First-principles data

La3CBi (Cmmm, no. 65) / r2SCAN+rVV10 / net spin magnetic moment including spin–orbit interaction 0.51 μB per formula unit
Au2Cl13 (P-1, no. 2) / r2SCAN+rVV10 / net spin magnetic moment including spin–orbit interaction 0.96 μB per formula unit
La5Sn3Cl (P63/mcm) / r²SCAN / net spin magnetic moment including spin–orbit interaction 1.98 μB per formula unit
La4SiSbN (Cmcm, no. 63) / r2SCAN+rVV10 / net spin magnetic moment including spin–orbit interaction 1.30 μB per formula unit